r²SCAN gives SrPd<sub>3</sub>AuIn (P-6m2) a product of resistivity and electron mean free path along the least favourable axis of 27.6 ×10⁻¹⁶ Ω m². r²SCAN+U gives SrCa<sub>7</sub>Mn<sub>7</sub>TiO<sub>23</sub> (P1) a product of resistivity and electron mean free path along the least favourable axis of 94.9 ×10⁻¹⁶ Ω m² and a current spin polarization of 100 %. r²SCAN gives Nb<sub>2</sub>VB<sub>2</sub> (P4/mbm) a product of resistivity and electron mean free path along the least favourable axis of 16.6 ×10⁻¹⁶ Ω m². r²SCAN gives C14 Laves phase PrMn<sub>2</sub> a product of resistivity and electron mean free path along the least favourable axis of 42.1 ×10⁻¹⁶ Ω m² and a current spin polarization of -39 %. r²SCAN gives Nb<sub>4</sub>NiAs (P4/mcc) a product of resistivity and electron mean free path along the least favourable axis of 29.8 ×10⁻¹⁶ Ω m². r²SCAN gives Ba<sub>4</sub>Ag<sub>5</sub>Au<sub>2</sub> (P2/m) a product of resistivity and electron mean free path along the least favourable axis of 101 ×10⁻¹⁶ Ω m². r²SCAN gives Mg<sub>8</sub>Pt<sub>2</sub>Si (Immm) a product of resistivity and electron mean free path along the least favourable axis of 18.5 ×10⁻¹⁶ Ω m². r²SCAN gives Mg<sub>2</sub>Co<sub>12</sub>As<sub>7</sub> (P-6) a product of resistivity and electron mean free path along the least favourable axis of 103 ×10⁻¹⁶ Ω m² and a current spin polarization of 60 %. r²SCAN gives HfNbMo (I4mm) a product of resistivity and electron mean free path along the least favourable axis of 14.3 ×10⁻¹⁶ Ω m². r²SCAN+rVV10 predicts that Y<sub>3</sub>Te<sub>4</sub> (I4/mmm) has a product of resistivity and electron mean free path along the least favourable axis of 36.5 ×10⁻¹⁶ Ω m². r²SCAN gives Sr<sub>8</sub>Au<sub>3</sub>In<sub>4</sub>N<sub>5</sub> (Immm) a product of resistivity and electron mean free path along the least favourable axis of 504 ×10⁻¹⁶ Ω m². r²SCAN predicts that ZrPtIn<sub>2</sub> (Cmcm) has a product of resistivity and electron mean free path along the least favourable axis of 33.6 ×10⁻¹⁶ Ω m².